Q: What does DFT (PBEsol) give for orthorhombic Al3Ni in Pnma?
A: The volume of the unit cell is 229.8 Å³ and the number of formula units Z is 4.

Task: estimate the r²SCAN+U result for monoclinic MnO6SSr in P2_1/c.
Answer: volume of the unit cell 915.8 Å³, number of formula units Z 8 and volume per atom 12.72 Å³

Q: What does HSE06+D3 give for rhombohedral Ge2Mg2Na2Sr in R-3m?
A: The volume of the unit cell (hexagonal axes) is 492.4 Å³, the number of formula units Z is 3 and the volume per atom is 23.45 Å³.

Q: What does DFT (PBEsol) give for orthorhombic Al3Ni3RuTi in Amm2?
A: The unit cell volume is 199.6 Å³ and the number of atoms in the cell is 16.

Task: estimate the DFT (PBEsol) result for hexagonal As4SeTa5 in P-6m2.
Answer: unit-cell volume 170.3 Å³, number of formula units Z 1 and volume per atom 17.03 Å³

Task: estimate the r²SCAN+rVV10 result for C7H5ClO3 in P21/c.
Answer: unit-cell volume (64 atoms) 658.6 Å³

Task: estimate the MACE-MPA-0 (machine-learned potential) result for L12 Fe3Ga in Pm-3m.
Answer: unit cell volume (4 atoms) 49.04 Å³

Q: What does rev-vdW-DF2 give for trigonal Ag2Sn3 in P-3m1?
A: The unit cell volume is 130.1 Å³ and the number of atoms in the cell is 5.

Q: What does DFT (r2SCAN) give for orthorhombic Bi2Fe4O9 in Pbam?
A: The conventional cell volume is 406.5 Å³ and the number of atoms in the cell is 30.

Q: What does MACE-MPA-0+D3(BJ) (machine-learned potential) give for trigonal HfS4Zr in P-3m1?
A: The unit cell volume is 131.0 Å³ and the number of formula units Z is 1.

Task: estimate the DFT (r2SCAN) result for tetragonal AlB2Fe5 in I4/mcm.
Answer: unit cell volume 326.1 Å³ and number of atoms in the cell 32

Q: What does DFT (PBEsol) give for Hf4N3 in I4/mmm?
A: The volume of the unit cell is 182.2 Å³ and the number of formula units Z is 2.